Simulation summary

According to r²SCAN, the titanium vanadium carbide Ti3VC2 [#74] has a log-log slope of magnetic moment versus volume of 9.95 and a bulk modulus B of 198 GPa.

According to r²SCAN, YSc4In5 [P4/mmm] has a log-log slope of magnetic moment versus volume of 0.25 and a bulk modulus B of 68.1 GPa.

At the r²SCAN level, Fe4Al3 intermetallic [#139] shows a log-log slope of magnetic moment versus volume of 0.65 and a bulk modulus B of 140 GPa.

According to r²SCAN, ThFe2SiC [Cmcm] has a log-log slope of magnetic moment versus volume of 1.21 and a bulk modulus B of 144 GPa.

According to r²SCAN, Sc2ZrRu3Si3 [Amm2] has a log-log slope of magnetic moment versus volume of 4.99 and a bulk modulus B of 176 GPa.

According to r²SCAN, FePd8Au2 intermetallic [#12] has a log-log slope of magnetic moment versus volume of 0.15 and a bulk modulus B of 177 GPa.

According to r²SCAN, the titanium cobalt carbide Ti2Co6C [#225] has a log-log slope of magnetic moment versus volume of 1.88 and a bulk modulus B of 243 GPa.

At the r²SCAN level, the lanthanum cobalt germanide LaCoGe [#129] shows a log-log slope of magnetic moment versus volume of 1.14 and a bulk modulus B of 61.4 GPa.

At the r²SCAN level, Ca2Fe2CP2 [#12] shows a log-log slope of magnetic moment versus volume of 2.84 and a bulk modulus B of 70.3 GPa.

According to r²SCAN, Zr2Fe2Al [Immm] has a log-log slope of magnetic moment versus volume of 2.05 and a bulk modulus B of 116 GPa.

According to r²SCAN, Fe7Ni3 intermetallic [#12] has a log-log slope of magnetic moment versus volume of 0.46 and a bulk modulus B of 186 GPa.

According to r²SCAN, Fe3Rh4Zn [R-3m] has a log-log slope of magnetic moment versus volume of 0.27 and a bulk modulus B of 212 GPa.